Calculated properties

rVV10 run on SnSb2S2Te2 (R3m, rhombohedral), under uniaxial strain of +1.6% in the [1-100] direction finished: energy relative to the unstrained cell = 1.099 meV/atom, uniaxial stress, positive in tension = 0.659 GPa
r2SCAN+rVV10 run on Cs3Al2P3 (P21/m, monoclinic) finished: bulk modulus = 28 GPa